According to r2SCAN+rVV10, monoclinic C2H5N4O3PZn in C2/c has an elastic constant (C44) of 9.0 GPa, an elastic constant (C55) of 11.5 GPa, an elastic constant (C66) of 3.5 GPa, an elastic constant (C15) of -5.2 GPa, an elastic constant (C25) of -15.1 GPa and an elastic constant (C35) of -10.2 GPa.
According to r²SCAN, hexagonal In6Ca2BaO12 in P-6 has a shear modulus of 66.8 GPa, a Young's modulus of 174 GPa, a Poisson ratio of 0.31, a density of 6.60 g/cm³, a hydrostatic bulk modulus of 149 GPa and a universal anisotropy index of 0.15.
At the HSE level, tetragonal CuSmCaO3Cl in P4/nmm (remark: 4f levels left out) shows a calculated band gap of 2.8 eV.
At the r²SCAN level, TiBe12 in I4/mmm shows an electrons outside the atoms per formula unit of 12.44.
At the r2SCAN+rVV10 level, a tetragonal Ni2B(211)/tetragonal HfSiS(001) junction shows a work of separation of 1.51 J/m², a shortest distance across of 2.14 Å and a contact potential of 0.569 eV.
According to r²SCAN, tetragonal Ni4TiSc3 in P4/mmm has an interband ε2 (3 eV) of 16 and an interband ε2 (5 eV) of 9.7.
According to MS1, tetragonal SnIr6Ge in P4_2/mcm has a density of states within about 0.4 eV of the Fermi level of 0.654 states/eV per atom.
According to r²SCAN, tetragonal Rh3Nb2Mg(110) surface in P4/mmm (8.2 Å slab) has a surface energy of 2.1 J/m2.
At the r²SCAN level, hexagonal GaZnBa in P-6m2 shows a net magnetic moment of 0.1 μB/atom.
At the r²SCAN level, the (10-10) surface of SrAu6In4 in P-6 (ending in half a plane of Au over Au, In, In, Au, Au and Sr) shows a work function of 4.3 eV.
At the r²SCAN level, TaNi6Cu5 in P2/m shows a field gradient Vzz (Ta) of 2.52 ×10²¹ V/m², a field gradient's asymmetry (Ta) of 0.67, a quadrupole coupling size (Ta) of 193 MHz and a highest NQR line (Ta) of 39.5 MHz.
At the r²SCAN level, Tl3CoCl6 in Cmc21 shows a mean spins with what they induce (Co) of 3.93 μB.